Compound  Symmetry  Method  Result
CaMn₃O₄  P6₃mc, #186  r2SCAN meta-GGA  unit cell volume 222.2 Å³; number of formula units Z 2
LaNiAl  Pnma  DFT (PBE)  conventional cell volume (Z = 8) 480.2 Å³